- GaLa2NaS5 [Cmc21, No. 36]: DFT (r2SCAN) cell volume V (Z = 4) 812.5 Å³
- RuCu [P4/mmm]: SevenNet-0 (machine-learned potential) cell volume V (2 atoms) 26.38 Å³
- HgS [I-43m, No. 217]: r²SCAN+rVV10 cell volume V 520.0 Å³, number of formula units Z 8, volume per atom 32.50 Å³
- FeMgRb2F6 [I4/mmm, No. 139]: DFT (r2SCAN) cell volume V (Z = 2) 278.2 Å³
- ordered Ga0.8Al0.2P [I-4m2, No. 119]: optB88-vdW cell volume V 419.9 Å³, number of atoms in the cell 20
- Cd7ZnSeTe7 [Pmm2, No. 25]: SevenNet-0 (machine-learned potential) cell volume V 554.8 Å³, number of atoms in the cell 16
- SrSnO3 [R-3c]: LAK cell volume V (hexagonal axes) 404.9 Å³, number of atoms in the cell 30
- SnLi2F6 [P-31m, No. 162]: DFT (r2SCAN) cell volume V 95.58 Å³, number of formula units Z 1